Simulation summary

Q: What does r²SCAN+U give for K<sub>2</sub>CrCl<sub>5</sub>·H<sub>2</sub>O (Pnma)?
A: The highest phonon frequency is 3498 cm-1, the highest longitudinal phonon frequency at gamma is 3498 cm-1, the mean phonon frequency is 450 cm-1, the Debye temperature of the mean phonon frequency is 864 K, the widest phonon gap is 1799 cm-1 and the zero point energy is 83.7 meV/atom.

Q: What does AM05 give for Sr<sub>4</sub>SiGeO<sub>8</sub> (Pc) (remark: doubtful: it includes the strain energy of another functional's geometry)?
A: The energy of mixing from Sr2SiO4 and Sr2GeO4 in the P21/c structure is 5.441 meV/atom.

Task: estimate the r2SCAN meta-GGA result for Ca<sub>3</sub>GaAs<sub>3</sub> (Pnma) (evaluated at temperature T = 600 K).
Answer: median free path (heat carriers) 6.9 nm, median speed (heat carriers) 2.3 km/s and median lifetime (heat carriers) 3.2 ps

Task: estimate the rVV10 result for a neutral S-on-Se antisite in Sn5S8Se2 (P-3m1) (45-atom cell, from the pure elements).
Answer: defect formation energy -0.4 eV

Q: What does r²SCAN+rVV10 give for V<sub>Cu</sub><sup>×</sup> in Zr<sub>5</sub>Pt<sub>2</sub>Cu<sub>3</sub>In<sub>3</sub>Sn<sub>2</sub> (C2)?
A: The change of the net moment by a vacancy is 0.00 μB.

Q: What does r2SCAN meta-GGA give for YZr<sub>2</sub>N<sub>3</sub> (P-3m1)?
A: The density is 6.77 g/cm³, the energy above competing phases is 39 meV/atom, the cohesive energy is 6.91 eV/atom and the states at Fermi level is 0.24 per eV per atom.

Q: What does r2SCAN meta-GGA give for SrPd<sub>2</sub>In<sub>2</sub> (C2/m)?
A: The reflectance (450 nm) is 49 %, the reflectance (550 nm) is 64 %, the reflectance (633 nm) is 69 % and the reflectance (650 nm) is 69 %.

Q: What does r2SCAN meta-GGA give for ZnPtTeO<sub>6</sub> (P-31c)?
A: The mean Bader basin volume (Zn) is 9.3 Å³, the mean Bader basin volume (Pt) is 12.3 Å³, the mean Bader basin volume (Te) is 8.7 Å³ and the mean Bader basin volume (O) is 11.9 Å³.